* Mg2HgZn5Se8 (space group P3m1), +1.5% uniaxial strain along [11-20]: PBEsol lowest zone-centre optic mode frequency (negative when imaginary) 15.90 cm^-1
* Zn2VN3 (space group Cmc21), V on Zn's site: r2SCAN with HSE06 band edges (remark: further charges may be stable) PL band width W(300 K) for electron capture by the +3 state 0.38 eV
* Al2SiTe (space group I-42d): PET-OMAD-S (machine-learned potential) cell volume per atom 26 Å3/atom
* Na2PtC2 (space group P-3m1, #164): r2SCAN energy above the hull (EAH) 0.0 meV/atom, cohesive energy of the solid 4.75 eV atom⁻¹, ρ 4.87 g/cm3, formation enthalpy with spin-orbit coupling -0.115 eV atom⁻¹
* YbPd2Si2 (space group I4/mmm), (001) surface, ending in Yb over Si: r2SCAN work function 2.7 eV
* tetragonal NbP(001) on a cubic ThSe(100) substrate: r2SCAN+rVV10 minimum interfacial distance 2.57 Å
* hexagonal Co3N, temperature: 300 K: r2SCAN (remark: metallic, and in good metals electrons carry most of the heat; the lattice part leaves out scattering by electrons, so may be too high) κ_L ∥ a (within one 100 nm grain) 7.0 W/mK, b-axis κ_ph within one 100 nm crystallite 7.0 W/mK, single-grain lattice thermal conductivity κ_l (c axis, 100 nm grain) 9.3 W/mK
* LaAgIn3 (space group C2/m, #12): r2SCAN ρλ figure of merit along the worst transport axis 31.9 ×10⁻¹⁶ Ω m²
* LiLuZn (space group P-62m, #189): HSE06 cell volume per atom 21 Å3/atom
* CaAl2Si2-type BaCd2As2: r2SCAN+rVV10 cell volume per atom 27 Å3/atom
* InPuO4(OH)2 (space group P-1, #2): r2SCAN nearest-neighbour O–H distance 0.97 Å, nearest-neighbour Pu–O distance 1.88 Å, nearest-neighbour In–O distance 2.08 Å
* La3ReO8 (space group Cmcm, #63), p-type carriers: r2SCAN+SOC peak relaxation-time-normalized power factor at 300 K 15 ×10¹⁰ W/(m K² s), peak relaxation-time-normalized power factor at 600 K 21 ×10¹⁰ W/(m K² s), peak relaxation-time-normalized power factor at 900 K 20 ×10¹⁰ W/(m K² s)